Computed values

compound  space group  system  method  remark  result
Pr2Fe2Si2C  C2/m  -  r²SCAN+DMFT at 600 K with a fixed double counting, paramagnetic  4f levels left out; 4f moments left out  paramagnet's gap by DMFT 0.0 eV; mass enhancement by DMFT 1.18; electronic heat capacity coefficient γ by DMFT, per formula unit 7.7 mJ/(mol K²); largest instantaneous local moment along one axis by DMFT 1.72 μB; paramagnet's largest lasting local moment along one axis by DMFT 0.15 μB
Ni3PdPtCu3  P4mm  double counting: fixed, bands: pbesol, kelvin: 600  PBEsol+DMFT at 600 K with a fixed double counting, paramagnetic  -  paramagnet's gap by DMFT 0.0 eV; mass enhancement by DMFT 1.65; electronic heat capacity coefficient γ by DMFT, per formula unit 42.4 mJ/(mol K²); paramagnet's largest lasting local moment along one axis by DMFT 0.31 μB; largest instantaneous local moment along one axis by DMFT 1.02 μB